Calculated properties

crystal & symmetry & theory & cell volume V [Å³] & number of formula units Z \\
\hline
WMo$_3$Te$_8$ & Imm2 & rev-vdW-DF2 & 609.0 & 2 \\